GdCo2Si2 (gadolinium cobalt silicide) [P4/mmm, no. 123], at the lattice parameters of GdIr2Si2 | PBEsol+DMFT | electronic heat capacity coefficient γ: 17.140 mJ/(mol K²)